compound & space group & system & method & remark & result \\
\hline
orthorhombic Bi$_2$Fe$_4$O$_9$ & No. 55 & (100) facet & r²SCAN+U & with the H2O split & H$_2$O adsorption energy at a metal or metalloid cation site -1.17 eV \\
orthorhombic CdZn$_2$O$_3$ & No. 36 & (010) facet, on: cation & DFT-r2SCAN & with the H2O split & H$_2$O adsorption energy at a metal or metalloid cation site -1.36 eV; relative energy of adsorption ΔE$_{ad}$(H$_2$O) − ΔE$_{ad}$(NH$_3$) at a surface metal or metalloid ion -0.08 eV \\